Simulation summary

SiC (space group P6_3/mmc, hexagonal) | GFN1-xTB (tight binding) | total energy per atom referenced to the zinc-blende (B3) structure: 868.1 meV per atom